First-principles data

When Co2 Mg1 Zr1 in Fm3̄m, cubic ((110) in-plane biaxial strain of +4.5%) is calculated with r2SCAN, the computed band gap is 0.0 eV.
We ran r2SCAN on Si→C substitution at the NiSi₂(110)/Si(110) junction interface (impurity sheet density 1.59×10¹⁴ cm⁻²) (remark: another sort of site lies lower; an idealized interface; this method failed its lab check) and found that its n-type Schottky barrier height is 0.37 eV and its SBH for holes is 0.41 eV.
We ran DD-RSH-CAM on the N(O) defect in O6 Sb1 Sc1 Ti1 in P3̄1c, trigonal and found that its (0/1-) level relative to the valence band maximum is 3.22 eV and its (0/1-) level's depth below the conduction band minimum is 2.56 eV.
When Al6 Co5 Ni1 in Cmmm, orthorhombic is calculated with r2SCAN, the Co-3d N(E_F) per eV per Co atom is 0.31, the Ni-3d N(E_F) per eV per Ni atom is 0.20 and the Al-3p N(E_F) per eV per Al atom is 0.12.
When Co4 Ge4 Nb3 Ta1 in P4̄3m, cubic is calculated with SevenNet-0 (machine-learned potential), the K_0 is 152 GPa.
We ran MACE-MPA-0+D3(BJ) (machine-learned potential) on Hf2 Nb1 O8 Y1 in I4̄m2, tetragonal and found that its V/N is 14 Å³ per atom.
We ran r2SCAN on AgSb in C2/m and found that its V_zz at the Ag nucleus is 5.11 ×10²¹ V/m², its asymmetry parameter of the electric field gradient at Ag is 0.72, its V_zz at the Sb nucleus is -13.3 ×10²¹ V/m², its asymmetry parameter of the electric field gradient at Sb is 0.23, its magnitude of C_Q(Sb) is 175 MHz and its position of the highest-frequency peak in the antimony NQR spectrum is 51.9 MHz.
When Ga1 Ge2 La8 in C2/m, monoclinic is calculated with r2SCAN, the nearest-neighbour La–Ga distance is 3.14 angstrom and the nearest-neighbour La–Ge distance is 3.18 angstrom.
When the Te(As) defect (3-fold site) in As2 Ba2 Pt1 in C2/m, monoclinic (substitution level 1/12) is calculated with MS-B86bl, the density of states N(E) averaged over approximately E_F ± 0.4 eV is 0.388 states/eV per atom.
When Hf1 Ni5 P1 in P4/mmm, tetragonal is calculated with r2SCAN, the elastic constant C11 is 274 GPa, the elastic constant C12 is 174 GPa, the elastic constant C13 is 151 GPa, the elastic constant C33 is 281 GPa, the elastic constant C44 is 64.4 GPa and the elastic constant C66 is 96.6 GPa.
We ran optB88-vdW on the Biᵢ⁰ defect in Bi2 Pt1 Sc6 in P31m, trigonal (27-atom supercell) and found that its density of states N(E) averaged over approximately E_F ± 0.4 eV is 1.001 states/eV per atom.
When RbK2CuF6 in P21/c is calculated with r2SCAN, the magnitude of C_Q(K) is 2.12 MHz, the position of the highest-frequency peak in the potassium NQR spectrum is 1.21 MHz, the V_zz at the Cu nucleus is 0.63 ×10²¹ V/m², the asymmetry parameter of the electric field gradient at Cu is 0.14, the magnitude of C_Q(Cu) is 3.33 MHz and the position of the highest-frequency peak in the copper NQR spectrum is 1.67 MHz.
We ran r2SCAN on Ge1 La1 Mn2 P1 in I4mm, tetragonal and found that its magnitude of C_Q(Mn) is 7.28 MHz, its position of the highest-frequency peak in the manganese NQR spectrum is 2.18 MHz, its V_zz at the Ge nucleus is 13.4 ×10²¹ V/m², its asymmetry parameter of the electric field gradient at Ge is 0.00, its magnitude of C_Q(Ge) is 63.3 MHz and its position of the highest-frequency peak in the germanium NQR spectrum is 10.6 MHz.
We ran r2SCAN on EuNi5P3 in Cmcm (remark: metallic, and in good metals electrons carry most of the heat) and found that its Pugh's ratio B/G is 2.11, its longitudinal sound velocity v_L is 5.95 km s⁻¹, its shear wave velocity is 3.20 km s⁻¹, its average sound speed v_avg is 3.58 km s⁻¹, its Θ_D is 451 K and its amorphous limit of the lattice thermal conductivity is 1.2 W/mK.
We ran r2SCAN+rVV10 on Cs2RbHgCl5 in Cmc21 and found that its avg. Bader charge (Cs) is 0.86 e, its avg. Bader charge (Rb) is 0.86 e, its avg. Bader charge (Hg) is 0.91 e and its avg. Bader charge (Cl) is -0.70 e.
When Np1 S1 Sb1 in P4/nmm, tetragonal is calculated with HSE06, the V/N is 25 Å³ per atom.